Calculated properties

At the r²SCAN+rVV10 level, KVCl6(121) surface [I-4, No. 82] shows a γ_surf of 0.19 J/m2.

At the DFT-r2SCAN level, InAl5 [P4/mmm, No. 123] shows a lattice constant a of 2.939 Å, a lattice parameter c of 12.22 Å, a ρ of 3.928 g/cm^3, an average distance from each atom to its closest neighbor of 2.825 Å and a min. internuclear distance of 2.795 Å.

According to HSE06 with spin–orbit coupling, electrons in the conduction band of ordered HgSe0.8S0.2 [R3m, No. 160] has a thermopower at 900 K for a doping level of 1e+18 cm⁻³ of -75 μV/K and a thermopower at 900 K for a doping level of 1e+19 cm⁻³ of -88 μV/K.

At the r²SCAN with HSE06 band edges level, an Y_Ta center in T-yttrium tantalate (remark: further charges may be stable) shows a number of unpaired electrons per defect of charge 0 of 0.00, a number of unpaired electrons per defect of charge -1 of 1 and a number of unpaired electrons per defect of charge -2 of 0.00.

According to r²SCAN+rVV10 with HSE06 band edges, a Te_Ga center in digallium tritelluride [Cc, No. 9] (site 4a at 0.03 0.25 0.5) has a zero-phonon line (ZPL) for electron capture at q = 0 of 0.93 eV, a reorganisation energy λ for electron capture by a centre of charge 0 of 0.41 eV, an average phonon energy ⟨ħω⟩ for electron trapping at a defect of charge 0 of 15 meV, a Huang–Rhys factor S (lower bound, electron capture, q = 0) of 27.9, a classical electron capture barrier for charge state 0 of 0.16 eV and a PL peak position for radiative electron capture by the 0 charge state of 0.52 eV.

According to DFT-r2SCAN, Li2MnTiSe4 [P2/m, No. 10] has a site-projected magnetic moment of Mn of 4.24 μ_B and a site-projected magnetic moment of Ti of 0.40 μ_B.

At the DFT-r2SCAN level, hafnium diarsenide [Pnma, No. 62] shows a Re(ε) at 633 nm of 14 and an optical dielectric constant (imaginary part, 633 nm) of 19.

At the phonons at Γ and the response to a field (r²SCAN) level, Ga2GeSe [I-42d, No. 122] shows an ε_s (AMSET input) of 15.8 and an effective polar phonon energy of 26 meV.

At the DFT-r2SCAN level, NpIrAl4Si2 [P4/mmm, No. 123] shows an avg. Bader charge (Np) of 1.37 e, an avg. Bader charge (Ir) of -4.98 e, an avg. Bader charge (Al) of 1.88 e and an avg. Bader charge (Si) of -1.96 e.

According to DFT-r2SCAN, benitoite-type KMgP3O9 has a bulk-to-shear modulus ratio of 1.61, a longitudinal wave speed c_L of 6.61 km/s, a v_t of 3.85 km/s, an average sound speed v_avg of 4.27 km/s, a Debye temperature (Θ_D) of 537 K and a κ_ph,min of 1.4 W/mK.

According to DFT-r2SCAN, a neutral v_Pt center in MgPt4Pd4 [I4/mmm, No. 139] (27-atom cell) has an average outward movement of the atoms coordinating the defect site of -0.042 Å and a displacement d_max of the most displaced host atom of 0.103 Å.

At the DFT-r2SCAN level, Y2HfZn6 [P6/mmm, No. 191] shows an unscreened intraband plasma energy of 4.47 eV, a minimum unscreened plasma energy over polarizations of 3.60 eV, a lowest-energy plasmon of 14.16 eV, a plasmonic FOM (−Re ε/Im ε) at 633 nm of 0.49, a solar absorptivity of the opaque material of 42 % and a VLT (10 nm film) of 40 %.

At the r²SCAN with spin–orbit coupling level, CuScS2 [P3m1, No. 156] (remark: The undoped crystal's own electrons and holes change the coefficient by 10 μV/K or more up to 10¹⁸ per cm³ at 900 K, and the second set's often at heavier doping and lower temperature too. Those values hang on the gap, and on giving electrons and holes the same relaxation time. r2SCAN usually makes a gap too narrow. HSE06 gives these bands a gap of 1.89 eV) shows a thermopower S (undoped, T = 600 K) of -47 μV/K and a thermopower S (undoped, T = 900 K) of -2 μV/K.

At the RPBE level, orthorhombic lead hafnate [Pbam, No. 55] shows a formation energy from the elements of -2.35 eV/atom.

According to r²SCAN with HSE06 band edges, As on Si's site in chalcopyrite CdSiAs2 [I-42d] has a 0–0 transition energy for hole capture starting from charge state 0 of 1.01 eV, a Franck–Condon relaxation energy on hole trapping by the 0 charge state of 0.15 eV, a mean energy of the phonons coupled to hole capture by a centre of charge 0 of 28 meV, a lower bound on the Huang–Rhys factor S for hole capture in charge state 0 of 5.2, a classical barrier for nonradiative hole capture in charge state 0 of 1.29 eV and a peak emission energy E_em for hole capture at charge 0 (if radiative) of 0.86 eV.

At the r²SCAN+U level, NaBa2Ni3O6 [C2/m, No. 12] shows a bulk modulus of 87 GPa.

According to DFT-r2SCAN, Cs2PaUO6 [Fm-3m, No. 225] has a computed energy gap of 1.66 eV.

According to DFT-r2SCAN, perovskite YGaO3 [Pnma] has a root mean square displacement (RMSD) of O along the crystallographic a axis at 298 K of 0.071 Å, a u_rms(O) along b at 298 K of 0.073 Å and an rms vibrational amplitude of oxygen in the c direction at 298 K of 0.072 Å.

According to r²SCAN+rVV10, Ca3PtSn3Bi2 [P-62m, No. 189] has a principal EFG component V_zz at the Bi site of -71.5 ×10²¹ V/m², a (V_xx − V_yy)/V_zz at the Bi site of 0.00, a Bi quadrupolar coupling constant C_Q (absolute value) of 729 MHz and a highest pure quadrupole resonance frequency of bismuth of 122 MHz.

At the DD-RSH-CAM level, a F_O center in cubic scandia [Ia-3, No. 206] shows a trap level E_t − E_v (+/0) of 6.39 eV, a trap depth E_c − E_t (+/0) of 0.89 eV, a trap level E_t − E_v (0/-) of 6.55 eV and a trap depth E_c − E_t (0/-) of 0.74 eV.

At the DFT-r2SCAN level, Sr3AlGe3 [C2/m] shows an Im ε_inter at ħω = 3 eV of 16 and an Im ε_inter at ħω = 5 eV of 6.1.

At the DSH level, tetragonal PTO [P4mm, No. 99] (-2.4% uniaxial strain along [100]) shows a computed E_g (direct) of 4.115 eV.

According to DFT-PBEsol, CoAg [R-3m] (spins alternating (10-11) planes) has a density of states within about 0.4 eV of the Fermi energy of 1.573 states/eV per atom, a max. atomic spin moment m_s of 1.511 μ_B and a total energy with respect to the ferromagnetically initialised solution of 172.9 meV per Co atom.

At the r²SCAN+rVV10 level, Rb2KSbCl6 [P21/c, No. 14] shows a formation energy from the elements of -1.84 eV/atom.